Computed values

SbB2O3F3 in P-1, triclinic; diffusion Monte Carlo on cohesion (with LDA's fixed nodes, against r2SCAN+rVV10); correction by diffusion Monte Carlo to the cohesive energy -0.10 eV per atom
LiScO2 in I41/amd; diffusion Monte Carlo on cohesion (with LDA's fixed nodes, against r2SCAN); correction by diffusion Monte Carlo to the cohesive energy -0.05 eV per atom
Al11O15N in P1; diffusion Monte Carlo on cohesion (with LDA's fixed nodes, against r2SCAN); correction by diffusion Monte Carlo to the cohesive energy 0.00 eV per atom